Computed values

formula	space group	case	functional	result
TaZnSr₂O₆	P2₁/c	-	HSE06	calculated electronic band gap 0.00 eV
La4PtO7	C2/m	-	r2SCAN	VB1–VB2 splitting 0.16 eV
Ru₂CaSiAs	I4mm	-	r2SCAN	calcium 3d density of states at the Fermi energy per eV per calcium atom 0.40; ruthenium 4d density of states at the Fermi energy per eV per ruthenium atom 0.77; silicon 3p density of states at the Fermi energy per eV per silicon atom 0.20; arsenic 4s density of states at the Fermi energy per eV per arsenic atom 0.049; arsenic 4p density of states at the Fermi energy per eV per arsenic atom 0.23
Ti₅NaSe₈	C2/m	-	HSE06	calculated smallest valence-to-conduction band separation at the same k-point 0.57 eV
monoclinic CdSiO₃	-	-	r2SCAN	m_e* at 10° from [10−1] 0.42 m_e; electron effective mass perpendicular to that direction 0.39 m_e
AlMnBiO₅	Pbam	-	r2SCAN+U	energy above the convex hull 15 meV atom⁻¹; mass density 6.93 g/cm3; formation energy with SOC -2.129 eV atom⁻¹
S₄I₂O₁₅	P1	-	r2SCAN and r2SCAN+rVV10	highest longitudinal-optic (LO) polar mode frequency 1448 cm^-1
CoMnHf₂	P4/mmm	-	r2SCAN	E_form -0.21 eV atom⁻¹
IrSnSe₃	P2₁/m	-	r2SCAN+rVV10	average Bader volume of Sn 20.8 Å³; average Bader volume of Ir 17.6 Å³; average Bader volume of Se 25.5 Å³
WY₂O₆	P2₁2₁2₁	F incorporated on the O sublattice, Wyckoff position 4a at (0.08, 0.84, 0.03), chemical potentials most favourable to the defect	r2SCAN with HSE06 band edges	formation energy at the VBM for charge state +1 -3.18 eV; formation energy at the VBM for charge state 0 0.92 eV; formation energy at the VBM for charge state -1 6.68 eV
Rb3In2Sb3	Cmcm	-	r2SCAN+rVV10	In-site V_zz 2.96 ×10²¹ V/m²; (V_xx − V_yy)/V_zz at the In site 0.37; modulus of the indium nuclear quadrupole coupling e²Qq/h 55.3 MHz; max. NQR freq. (In) 9.11 MHz
NH₄Ni(HCO₂)Cl₂	C2/c	-	r2SCAN+U+rVV10	modulus of the oxygen nuclear quadrupole coupling e²Qq/h 6.72 MHz; max. NQR freq. (O) 1.84 MHz; Cl-site V_zz -7.03 ×10²¹ V/m²; (V_xx − V_yy)/V_zz at the Cl site 0.21; modulus of the chlorine nuclear quadrupole coupling e²Qq/h 13.9 MHz; max. NQR freq. (Cl) 6.99 MHz